Formula, Symmetry, Case, experimental value, Method, Result
Be₂Co₄Ge₃, "R3̄m, rhombohedral", -, -, "PBEsol, harmonic", upper bound over lower bound of the lowest phononic bandgap from DFT-PBEsol (taken as 1 without a gap) 1.29; PBEsol zero-point energy 46.7 meV/atom; phonon entropy at 298 K calculated with the PBEsol functional 216.9 J/(mol K)
YCu, Pm-3m, -, -, "PBEsol, harmonic", upper bound over lower bound of the lowest phononic bandgap from DFT-PBEsol (taken as 1 without a gap) 1; PBEsol zero-point energy 20.5 meV/atom; phonon entropy at 298 K calculated with the PBEsol functional 85.2 J/(mol K)
SnZn₃Rh₄, "P4/mmm, tetragonal", element: Zn, -, "PBEsol, harmonic", upper bound over lower bound of the lowest phononic bandgap from DFT-PBEsol (taken as 1 without a gap) 1; PBEsol zero-point energy 30.9 meV/atom; phonon entropy at 298 K calculated with the PBEsol functional 260.0 J/(mol K); Zn-projected mean phonon frequency from PBEsol 179 cm⁻¹; mean force constant of Zn (PBEsol) 131 N/m; single-axis r.m.s. vibration amplitude of zinc at 0 K calculated with the PBEsol functional 0.04 Å
Ir₄SrGe₂, "P4₂/mnm, tetragonal", element: Ge, -, "PBEsol, harmonic", upper bound over lower bound of the lowest phononic bandgap from DFT-PBEsol (taken as 1 without a gap) 1.04; PBEsol zero-point energy 28.7 meV/atom; phonon entropy at 298 K calculated with the PBEsol functional 243.6 J/(mol K); Ge-projected mean phonon frequency from PBEsol 199 cm⁻¹; mean force constant of Ge (PBEsol) 182 N/m; single-axis r.m.s. vibration amplitude of germanium at 0 K calculated with the PBEsol functional 0.0364 Å
AuPt₃B, "P6̄2m, hexagonal", element: Pt, -, "PBEsol, harmonic", upper bound over lower bound of the lowest phononic bandgap from DFT-PBEsol (taken as 1 without a gap) 2; PBEsol zero-point energy 34.3 meV/atom; phonon entropy at 298 K calculated with the PBEsol functional 187.0 J/(mol K); Pt-projected mean phonon frequency from PBEsol 115 cm⁻¹; mean force constant of Pt (PBEsol) 190 N/m; single-axis r.m.s. vibration amplitude of platinum at 0 K calculated with the PBEsol functional 0.03084 Å
Ni5Pt7, P4/mmm, -, -, "PBEsol, harmonic", upper bound over lower bound of the lowest phononic bandgap from DFT-PBEsol (taken as 1 without a gap) 1; PBEsol zero-point energy 28.8 meV/atom; phonon entropy at 298 K calculated with the PBEsol functional 418 J/(mol K)
dicobalt phosphide (Co2P), "Fm3̄m, cubic", -, "Co2P (rhomb, Pnma): standard entropy = 77.4 J/(mol K) (298 K)", "PBEsol, harmonic", upper bound over lower bound of the lowest phononic bandgap from DFT-PBEsol (taken as 1 without a gap) 1.3; PBEsol zero-point energy 53.9 meV/atom; phonon entropy at 298 K calculated with the PBEsol functional 61.8 J/(mol K); PBEsol harmonic phonon heat capacity per unit volume at 298 K 3.16 MJ/(m³·K)
NiSbAs, "Pmn2₁, orthorhombic", element: Sb, -, "PBEsol, harmonic", upper bound over lower bound of the lowest phononic bandgap from DFT-PBEsol (taken as 1 without a gap) 1.06; PBEsol zero-point energy 31.3 meV/atom; phonon entropy at 298 K calculated with the PBEsol functional 99.3 J/(mol K); Sb-projected mean phonon frequency from PBEsol 130 cm⁻¹; mean force constant of Sb (PBEsol) 140 N/m; single-axis r.m.s. vibration amplitude of antimony at 0 K calculated with the PBEsol functional 0.0357 Å
Pt₃Ni₂, "P4/m, tetragonal", -, -, "PBEsol, harmonic", upper bound over lower bound of the lowest phononic bandgap from DFT-PBEsol (taken as 1 without a gap) 1; PBEsol zero-point energy 28.3 meV/atom; phonon entropy at 298 K calculated with the PBEsol functional 175.5 J/(mol K)
Hg₂MgSe₃, "Imm2, orthorhombic", -, -, "PBEsol, harmonic", upper bound over lower bound of the lowest phononic bandgap from DFT-PBEsol (taken as 1 without a gap) 1.47; PBEsol zero-point energy 23.9 meV/atom; phonon entropy at 298 K calculated with the PBEsol functional 271.8 J/(mol K)
ScTlS₂, "P6₃/mmc, hexagonal", -, -, "PBEsol, harmonic", upper bound over lower bound of the lowest phononic bandgap from DFT-PBEsol (taken as 1 without a gap) 1; PBEsol zero-point energy 31.6 meV/atom; phonon entropy at 298 K calculated with the PBEsol functional 145.2 J/(mol K)
TaSn2, Fddd, -, -, "PBEsol, harmonic", upper bound over lower bound of the lowest phononic bandgap from DFT-PBEsol (taken as 1 without a gap) 1; PBEsol zero-point energy 22.4 meV/atom; phonon entropy at 298 K calculated with the PBEsol functional 122.1 J/(mol K)
BaLaPd4Ge2Si2, P4/mmm, -, -, "PBEsol, harmonic", upper bound over lower bound of the lowest phononic bandgap from DFT-PBEsol (taken as 1 without a gap) 1.18; PBEsol zero-point energy 27.2 meV/atom; phonon entropy at 298 K calculated with the PBEsol functional 384 J/(mol K)
HfNiSi, Pnma, -, -, "PBEsol, harmonic", upper bound over lower bound of the lowest phononic bandgap from DFT-PBEsol (taken as 1 without a gap) 1.48; PBEsol zero-point energy 42.0 meV/atom; phonon entropy at 298 K calculated with the PBEsol functional 82.2 J/(mol K)
geikielite (MgTiO3), R-3, element: Ti, "standard entropy = 74.6 J/(mol K) (geikelite, 298.15 K)", "PBEsol, harmonic", upper bound over lower bound of the lowest phononic bandgap from DFT-PBEsol (taken as 1 without a gap) 1; PBEsol zero-point energy 73.1 meV/atom; phonon entropy at 298 K calculated with the PBEsol functional 76.5 J/(mol K); Ti-projected mean phonon frequency from PBEsol 325 cm⁻¹; mean force constant of Ti (PBEsol) 387 N/m; single-axis r.m.s. vibration amplitude of titanium at 0 K calculated with the PBEsol functional 0.0383 Å
hcp Au, P63/mmc, -, "Au (Fm-3m): standard entropy = 11.4 cal/(mol K) (298 K, third-law calorimetry)", "PBEsol, harmonic", upper bound over lower bound of the lowest phononic bandgap from DFT-PBEsol (taken as 1 without a gap) 1; PBEsol zero-point energy 16.6 meV/atom; phonon entropy at 298 K calculated with the PBEsol functional 48.2 J/(mol K)